Calculated properties

Ta₃SiC (space group Cmcm) | r2SCAN meta-GGA | 450 nm reflectance 50 % | 550 nm reflectance 50 % | 633 nm reflectance 56 % | 650 nm reflectance 57 %